Calculated properties

We ran DFT (r2SCAN) on AgGeF6 [P-1] and found that its mean vibrational wavenumber of the Ag sublattice is 143 cm^-1, its mean vibrational wavenumber of the Ge sublattice is 301 cm^-1 and its mean vibrational wavenumber of the F sublattice is 323 cm^-1. We ran DFT (r2SCAN) on ZrNiAl [P$\bar{6}$2m] and found that its V$_{zz}$ at the Zr nucleus is 3.51 ×10²¹ V/m², its asymmetry parameter η of the Zr EFG tensor is 0.38, its Zr NQCC (absolute value) is 14.9 MHz, its maximum zirconium nuclear quadrupole resonance (NQR) frequency is 4.36 MHz, its V$_{zz}$ at the Al nucleus is 0.79 ×10²¹ V/m² and its asymmetry parameter η of the Al EFG tensor is 0.36. We ran DFT (r2SCAN) on the Bi$_6$RuO$_{12}$(1 $\bar{1}$ 0) surface [P$\bar{1}$] (Bi-terminated, with O beneath) and found that its isotropic surface stress f (tensile positive) is 0.4 N/m. We ran DFT (r2SCAN) on FeCu4ZnAl2 [P4/mmm] and found that its ρλ product along the least favorable axis is 15.5 ×10⁻¹⁶ Ω m² and its degree of transport spin polarisation is 61 %. We ran hybrid DFT (HSE06) on the fluorite-type HgF$_2$(1 1 1) surface (F-terminated, with Hg beneath, from the bulk band edges) and found that its valence band maximum below the vacuum level is 9.3 eV. When CrPuS3 [Pnma] is calculated with DFT (r2SCAN), the minimum Cr–S interatomic distance is 2.37 angstrom and the minimum Pu–S interatomic distance is 2.92 angstrom. When a Si atom occupying a Ga lattice site in CuGa$_2$AsTe$_2$ [I$\bar{4}$m2] (under the most favorable growth conditions for the defect) is calculated with r2SCAN+rVV10 with HSE06 band edges, the charge-state +1 formation energy (E$_F$ at the VB maximum) is 0.36 eV, the charge-state 0 formation energy (E$_F$ at the VB maximum) is 1.28 eV and the charge-state -1 formation energy (E$_F$ at the VB maximum) is 2.41 eV. We ran r2SCAN+rVV10 on the Y$_2$CdS$_4$ thiospinel(1 1 0) surface (terminated by a half-occupied layer of Y, with S beneath) and found that its vertical relaxation of surface yttrium (negative towards the centre of the slab) is -0.16 angstrom. We ran hybrid DFT (HSE06) on an interstitial H atom in wurtzite AlAs [P6$_3$mc] and found that its ε(-1/+1) − E$_v$ is 0.95 eV and its E$_c$ − ε(-1/+1) is 1.45 eV. When Mg$_3$As$_2$ [R$\bar{3}$c] is calculated with DFT (r2SCAN), the compression modulus is 52 GPa. When SrAg$_5$Se$_4$ [Immm] is calculated with DFT (r2SCAN), the D(E$_F$) is 0.49 per eV per atom. When InGaSnO$_x$ glass (In:Ga:Sn = 46:37:17) is calculated with r2SCAN+rVV10 (remark: a learned potential made the glass; this method failed its lab check; its conductivities tend to be low), the Allen–Feldman κ at 100 K is 0.438 W/m·K, the Allen–Feldman κ at 150 K is 0.576 W/m·K, the Allen–Feldman κ at 200 K is 0.669 W/m·K, the Allen–Feldman κ at 250 K is 0.734 W/m·K, the Allen–Feldman κ at 400 K is 0.835 W/m·K and the Allen–Feldman κ at 500 K is 0.865 W/m·K.